When a strontium antisite on the neodymium site in double perovskite NdO6Sr2Ta is calculated with r²SCAN with HSE06 band edges, the zero phonon line (electron capture at charge 0) is 4.20 eV, the relaxation energy (electron capture at charge 0) is 1.38 eV, the mean phonon energy (electron capture at charge 0) is 49 meV, the lower bound on the Huang Rhys factor (electron capture at charge 0) is 28.2, the classical barrier to nonradiative capture (electron capture at charge 0) is 1.44 eV and the emission peak if radiative (electron capture at charge 0) is 2.82 eV.